Calculated properties

- CaO6P2 (Cc, monoclinic), substitutional C impurity at the O site, 4a site at (0.11, 0.1, 0.54): r2SCAN with HSE06 band edges zero-phonon line for hole capture in charge state -1 3.97 eV, Franck–Condon relaxation energy on hole trapping by the -1 charge state 2.26 eV, mean phonon energy of the q → q + 1 hole-capture transition with q = -1 52 meV, lower limit on the Huang–Rhys factor for hole capture by a center of charge -1 43.2, classical hole capture barrier (q = -1) 0.32 eV, PL peak position for radiative hole capture by the -1 charge state 1.70 eV